Calculated properties

r²SCAN gives MgHgCd (I4mm) a density of 8.87 g/cm³, an energy above competing phases of 33 meV/atom, a cohesive energy of 1.20 eV/atom and a states at Fermi level of 0.31 per eV per atom.

GGA-PBEsol predicts that a (110) film of BeAlB (about 9 Å thick, with Zn for the outermost Al) (remark: doubtful) has a density of states within about 0.2 eV of the Fermi level of 0.250 states/eV per atom.

r2SCAN+rVV10 predicts that Mn$_4$Ca$_2$As$_3$P (P$\bar{3}$m1, No. 164) has a density-of-states mass of the electrons of 2.67 mₑ, an electron mass in the lightest direction of 1.06 mₑ, an electron mass in the heaviest direction of 1.24 mₑ, an electrons' distance to the next band at their edge of 0.00 eV, a density-of-states mass of the holes of 0.87 mₑ and a hole mass in the lightest direction of 0.34 mₑ.

GGA-PBE gives a neutral native As interstitial in GaAs (I$\bar{4}$m2, No. 119) (under -3% of biaxial strain in the (001) plane, 32-atom cell, As-rich) (remark: doubtful: it includes the strain energy of another functional's geometry) a formation energy of 4.12 eV.